Simulation summary

With MACE-MPA-0 (machine-learned potential), we obtain for Al2Ga2PSb3 (space group Amm2, No. 38) a cell volume of 437.4 Å³ and a number of formula units Z of 2.